Simulation summary

With DFT-PBEsol, we obtain for PSr (space group P-6m2) a lowest optical phonon at the zone centre (negative if imaginary) of 119.8 cm⁻¹, a mean lattice thermal conductivity at 300 K of 4.412 W/(m K), a lattice thermal conductivity across the c axis at 300 K of 4.654 W/(m K), a lattice thermal conductivity along the c axis at 300 K of 3.927 W/(m K) and a mean lattice thermal conductivity at 300 K with a single isotope of each element of 4.430 W/(m K).